Computed values

We ran PBEsol+DMFT on NiPtGeSi (P4mm) and found that its electronic specific heat coefficient is 2.504 mJ/(mol K²). When Sn₃MoS₇Se (P3m1) is calculated with PBEsol+DMFT, the electronic specific heat coefficient is 11.41 mJ/(mol K²).